Simulation summary

With PBEsol, we obtain for LiPdGaCl6 [P-31c] a volume of the unit cell of 351.8 Å³ and a number of atoms in the cell of 18.
With PET-MAD-S 1.6 (machine-learned potential), we obtain for the indium aluminum arsenide In2Al3As5 [I-4m2, No. 119] a volume of the unit cell of 499.7 Å³ and a number of formula units Z of 2.
With MACE-MPA-0 (machine-learned potential), we obtain for BaSrRuO4 [I4mm] a volume of the unit cell (14 atoms) of 209.8 Å³.
Calculations on the Pd-Cu-Bi compound Pd12CuBi3 [P4/mmm, No. 123] with r2SCAN yield a volume of the unit cell (Z = 1) of 263.4 Å³.
Calculations on LaPdGe2Si [I4mm] with r²SCAN+SOC yield a volume of the unit cell (Z = 2) of 195.6 Å³.
With PBEsol+D3, we obtain for In4AlAs4Sb [I-4, No. 82] a volume of the unit cell of 560.9 Å³ and a number of formula units Z of 2.
With PET-MAD-S 1.6 (machine-learned potential), we obtain for the lithium copper chloride LiCuCl2 [P4/mmm, No. 123] a volume of the unit cell (4 atoms) of 66.12 Å³.
With r2SCAN, we obtain for the sodium manganese iridium arsenide NaMn5Ir4As [P4/nmm, No. 129] a volume of the unit cell (Z = 2) of 335.5 Å³ and a volume per atom of 15.25 Å³.
With r2SCAN, we obtain for NaTcSi2O6 [C2/c, No. 15] a volume of the unit cell of 434.4 Å³, a number of atoms in the cell of 40 and a volume per atom of 10.86 Å³.
With GFN1-xTB (tight binding), we obtain for the tin germanide Sn2Ge3 [C2/m, No. 12] a volume of the unit cell of 547.3 Å³ and a number of formula units Z of 4.
Calculations on C6H8KNO4 [C2/c, No. 15] with r²SCAN+rVV10 yield a volume of the unit cell of 1586 Å³ and a number of formula units Z of 8.
Calculations on Ag2Zn2TeO6 [C2/m, No. 12] with PBEsol yield a volume of the unit cell (22 atoms) of 306.1 Å³.
With HSE06, we obtain for Al2Sn2SeS3 [Fmm2, No. 42] a volume of the unit cell (32 atoms) of 788.5 Å³.
With r2SCAN, we obtain for the La-Y-Ir-Ga compound LaYIrGa [Amm2, No. 38] a volume of the unit cell of 193.9 Å³, a number of atoms in the cell of 8 and a volume per atom of 24.24 Å³.
Calculations on rutile-type ZrO2 [P42/mnm] with PBEsol yield a volume of the unit cell of 76.26 Å³ and a number of formula units Z of 2.
With r2SCAN, we obtain for CuTa3S6 [P6322] a volume of the unit cell (Z = 2) of 356.0 Å³ and a volume per atom of 17.80 Å³.